Q: What does r2SCAN+U give for F5LaNi (space group #15)?
A: The T_ord (mean field) is 44 K, the paramagnetic Curie–Weiss temperature is -45 K, the magnon bandwidth W is 12 meV and the highest magnon speed is 6.9 km/s.

Q: What does DFT-r2SCAN give for AgCu2AsS4 (space group I-42m)?
A: The maximum longitudinal piezoelectric modulus e is 0.21 C/m², the largest longitudinal piezoelectric modulus d is 3.2 pC/N, the highest shear-mode piezoelectric charge coefficient is 7.2 pC/N, the absolute value of the hydrostatic piezoelectric charge coefficient is 0.0 pC/N, the highest longitudinal piezoelectric coefficient g is 25.4 mV m/N and the maximum k_t² is 0.3 %.

Q: What does DFT-r2SCAN give for TiGeO4 (space group P21/c)?
A: The volume is 9.9 Å3/atom.

Q: What does DFT-HSE06 give for Ba2H6MnO16P4 (space group #14)?
A: The calculated bandgap energy is 5.90 eV.

Task: estimate the r2SCAN+rVV10 result for Cl8LiO4ScU2 (space group #12).
Answer: volume 22.1 Å3/atom

Task: estimate the r2SCAN+U+rVV10 result for Br4HV (space group #15).
Answer: effective mass of electrons at an angle of 21° to [10−1] 3.9 m0 and effective mass of electrons at an angle of 16° to [101] 32 m0

Q: What does DFT-r2SCAN give for NH4AgCl3 (space group P-4m2)?
A: The interband ε_2 at 0.5 eV is 9.1, the interband ε_2 at 0.75 eV is 8.1, the interband ε_2 at 1 eV is 3.1, the interband ε_2 at 1.25 eV is 1.2, the interband ε_2 at 1.5 eV is 1.7 and the interband ε_2 at 2 eV is 1.0.

When Ag (Fm-3m) is measured, the C44 is 46 GPa (fcc, single crystal).
Task: estimate the BEEF-vdW result for fcc Ag.
Answer: elastic stiffness c33 91.0 GPa, elastic stiffness c44 36.1 GPa and elastic stiffness c66 36.1 GPa

Q: What does DSH give for Al4GeO8 (space group #12) (-2% strain applied along the [100] axis)?
A: The calculated direct gap E_g,dir is 8.095 eV.

Task: estimate the DFT (LDA) result for As2O2S (space group #5) ((001) plane strained biaxially by +3%).
Answer: electron effective mass 0.82 m0

Q: What does DFT-r2SCAN give for FeRh2Sc (space group #123)?
A: The ΔE_f is -0.62 eV atom⁻¹.

Q: What does r2SCAN+rVV10 with HSE06 band edges give for F on Se's site in rock-salt SrSe (space group Fm-3m) (in the growth that favours it most) (remark: further charges may be stable)?
A: The midgap formation energy is -0.03 eV.

Q: What does DFT-r2SCAN give for Ti2TaV2B6 (space group Cmmm)?
A: The free-carrier plasma energy without interband screening is 3.37 eV, the smallest principal Drude plasma energy ħω_p is 2.91 eV, the lowest plasmon energy is 22.73 eV, the solar absorptance α_s (opaque) is 44 %, the luminous transmittance of a 10 nm thick film is 22 % and the hyperbolic bandwidth is 0.00 eV.

Task: estimate the DFT-r2SCAN result for B2Mn3Y (space group #191).
Answer: DOS at E_F 0.58 per eV per atom

Q: What does DFT-r2SCAN give for YPt4Al3 (space group R-3m)?
A: The Fermi-level DOS projected onto Y 4d orbitals (per eV per Y atom) is 0.36, the Fermi-level DOS projected onto Pt 5d orbitals (per eV per Pt atom) is 0.11 and the Fermi-level DOS projected onto Al 3p orbitals (per eV per Al atom) is 0.19.

Task: estimate the DFT-r2SCAN result for Cu2Hf3Zn7 (space group #166).
Answer: shear elastic modulus 62.2 GPa, E-modulus 161 GPa, Poisson's coefficient ν 0.29, theoretical density 10.2 g/cm3, modulus of hydrostatic compression 129 GPa and elastic anisotropy (universal index) 0.03